{"compound": "AgI", "space_group": "F-43m", "method": "Meep, on r2SCAN+rVV10 with the gap of HSE06", "ER of the wire-grid polarizer (WGP) at 193 nm [dB]": 38.0, "transmission of the wire grid at 193 nm [%]": 19}
{"compound": "trirutile VTa2O6", "method": "Meep, on r2SCAN+U with the gap of HSE06", "ER of the wire-grid polarizer (WGP) at 193 nm [dB]": 38.0, "transmission of the wire grid at 193 nm [%]": 25}